Simulation summary

When orthorhombic Mn2PtPd in Pmmm is calculated with PBEsol (remark: not the ground state; without LO-TO splitting), the highest optical phonon frequency at Γ is 268 cm^-1. When monoclinic Ag3CuF6 in P2_1/c is calculated with r2SCAN (remark: without LO-TO splitting), the highest optical phonon frequency at Γ is 456 cm^-1.